CsCl-type ThTe | PBEsol with the coupling to phonons, with spin-orbit coupling | Sommerfeld coefficient γ, with spin-orbit coupling 2.31 mJ/(mol K²)